Simulation summary

## Ca3BN3 (space group P4/mmm), Be-for-B substitution, in the growth regime where the defect forms most readily
r2SCAN with HSE06 band edges results
midgap formation energy: -0.12 eV

## Na2Ga2GeO6 (space group C2/m), Na-site vacancy, in the growth regime where the defect forms most readily
r2SCAN with HSE06 band edges results
remark: further charges may be stable
midgap formation energy: 0.55 eV

## Mg2CdSeS2 (space group Cmc21), Mg-site vacancy, in the growth regime where the defect forms most readily
r2SCAN+rVV10 with HSE06 band edges results
remark: further charges may be stable
midgap formation energy: 1.91 eV

## ordered BaSe0.5S0.5 (space group R-3m), La-for-Ba substitution, in the growth regime where the defect forms most readily
r2SCAN+rVV10 with HSE06 band edges results
remark: further charges may be stable
midgap formation energy: -0.98 eV

## Cu2InAlSe4 (space group I-4), Ni on Cu's site, site 2a at 0 0 0, in the growth that favours it most
r2SCAN with HSE06 band edges results
midgap formation energy: 0.46 eV

## holmium aluminum borate (HoAl3(BO3)4) (space group R32), O-site vacancy, at (0.03, 0.22, 0.19), Wyckoff 18f, defect E_form minimized over allowed chemical potentials
r2SCAN with HSE06 band edges results
remark: further charges may be stable
midgap formation energy: 1.96 eV

## HTeO3 (space group Pna21), H-site vacancy, Wyckoff position 4a at (0.25, 0.39, 0.2), chemical potentials set by the host's decomposition phases
r2SCAN+rVV10 with HSE06 band edges results
remark: From another starting structure this defect rearranged the whole cell, so a lower form exists, its energies are upper limits, and its levels may be wrong
midgap formation energy: 0.67 eV

## bismuth disulfide (BiS2) (space group C2/m), Cl-for-S substitution, 4i site at (0.16, 0, 0.84), under the growth conditions most favorable for the defect
r2SCAN+rVV10 with HSE06 band edges results
midgap formation energy: 0.50 eV

## Ba3In2O6 (space group I4/mmm), N-for-O substitution, 8g (0, 0.5, 0.08), in the defect's most favourable growth limit
r2SCAN with HSE06 band edges results
midgap formation energy: 2.55 eV

## Ba2TiOF6 (space group Cc), S-for-F substitution, Wyckoff 4a (0.06, 0.41, 0.18), at the chemical potential limit that most favors the defect
r2SCAN with HSE06 band edges results
remark: further charges may be stable
midgap formation energy: 1.31 eV

## Cd3Se2S (space group Cc), S on Cd's site, site 4a at 0.02 0.42 0.01, in the growth that favours it most
r2SCAN+rVV10 with HSE06 band edges results
midgap formation energy: 2.21 eV

## barium peroxide (BaO2) (space group C2/c), S-for-O substitution, chemical potentials set by the host's decomposition products
r2SCAN with HSE06 band edges results
remark: further charges may be stable
midgap formation energy: 7.38 eV